First-principles data

When C42H24N4 [No. 2] is calculated with r²SCAN+rVV10, the electron effective mass is 1.90 mₑ. We ran r2SCAN on NaPbHfNbO6 [No. 216] (remark: doubtful) and found that its electron effective mass is 0.58 mₑ. When C4H4O2 [No. 4] (at 1 GPa) is calculated with SOGGA11, the electron effective mass is 2.37 mₑ. We ran r²SCAN+rVV10 on InUBr6 [No. 12] and found that its electron effective mass is 5.20 mₑ. When MgCd5S6 [No. 21] is calculated with r2SCAN, the electron effective mass is 0.18 mₑ. We ran LDA on wurtzite-derived BeSiN2 (-1.5% biaxial strain in the (010) plane, other dimensions held) and found that its electron effective mass is 0.46 mₑ. We ran r²SCAN+rVV10 on CaRe2O8 [No. 164] and found that its electron effective mass is 2.10 mₑ. When ordered RhSBr0.5Cl0.5 [No. 8] is calculated with r²SCAN+rVV10, the electron effective mass is 0.55 mₑ. When C10H8BiCl3N2 [No. 2] is calculated with r²SCAN+rVV10, the electron effective mass is 2.80 mₑ. We ran r²SCAN+U on Fe(SO4)F [P-1] and found that its electron effective mass is 22.00 mₑ. When FeTiSbO6 [No. 163] is calculated with r²SCAN+U, the electron effective mass is 4.50 mₑ. When scheelite SrWO4 [No. 88] (+3% shear strain between [001] and [100]) is calculated with PBEsol, the electron effective mass is 2.93 mₑ.